PET-OMat, harmonic (on a structure that the potential relaxed and DFT didn't) gives hafnium ruthenium hydride (HfRuH3) (space group Cmcm) (element: H) a MLIP ratio of the top to the bottom of the first phonon gap (1 if gapless) of 2.91, a vibrational zero-point energy calculated with a machine learning force field of 132.1 meV/atom, a S_vib (298 K, MLIP) of 79.5 J/(mol K), a MLIP harmonic CV(298 K) of 63.5 J/(mol K), a MLIP-predicted mean hydrogen phonon frequency of 1089 cm⁻¹ and an rms displacement of H along one axis at 298 K from a machine-learned potential of 0.140 Å. DFT (PBE) predicts that CsCl-type CoAl has an average linear CTE at room temperature of 9.885 ×10⁻⁶ K⁻¹, an average Grüneisen parameter at room temperature of 1.696, a heat capacity Cp at room temperature of 44.50 J/(mol K) and an entropy S at T = 298.15 K of 43.92 J/(mol K). Experimentally, it has a standard entropy of 54.4 J/(mol K) (cubic, 298 K). PBEsol, quasi-harmonic to first order, at constant pressure gives Ta3BN (space group Pnma) a molar heat capacity Cp at room temperature using the PBEsol functional of 102.0 J/(mol K). DFT (PBEsol) predicts that Ga2BAs2Sb (space group I-4m2) has a lowest zone-center optical phonon frequency (negative if imaginary) of 52.91 cm⁻¹, an average linear CTE at room temperature of 4.559 ×10⁻⁶ K⁻¹, an average Grüneisen parameter at room temperature of 0.587, a heat capacity Cp at room temperature of 134.82 J/(mol K) and an entropy S at T = 298.15 K of 187.20 J/(mol K). PET-OMAD-S (machine-learned potential) gives rutile GeO2 (space group P42/mnm) an average linear CTE at room temperature of 5.538 ×10⁻⁶ K⁻¹, an average Grüneisen parameter at room temperature of 1.195, a heat capacity Cp at room temperature of 52.50 J/(mol K) and an entropy S at T = 298.15 K of 42.66 J/(mol K). Measurements on it find a linear thermal expansion coefficient of 4.51 10⁻⁶/K (tetragonal, 300 K, directional average), a Grüneisen parameter of 1.166 (rutile, 293 K, thermal, from Hill average bulk modulus, ultrasonic pulse), a heat capacity of 50.166 J/(mol K) (crII, 298.15 K) and a standard entropy of 39.71 J/(mol K) (tetragonal, 298 K). PBEsol, quasi-harmonic to first order, at constant pressure, with the electrons' part, if any gives YB2C2 (space group Pbcn) a molar heat capacity Cp at room temperature using the PBEsol functional of 69.5 J/(mol K). PET-MAD, by thermodynamic integration predicts that Ca4Cu7P5 (space group R3m) has a uMLIP-predicted melting point of 1520 K, a ΔH_fus (uMLIP) of 342 kJ/mol and a ΔV/V on melting (uMLIP) of 10.1 %. DFT (PBEsol) predicts that calcium germanide (CaGe) (space group Cmcm) has a lowest zone-center optical phonon frequency (negative if imaginary) of 93.21 cm⁻¹, an average linear CTE at room temperature of 15.18 ×10⁻⁶ K⁻¹, an average Grüneisen parameter at room temperature of 1.394, a heat capacity Cp at room temperature of 49.08 J/(mol K) and an entropy S at T = 298.15 K of 70.20 J/(mol K).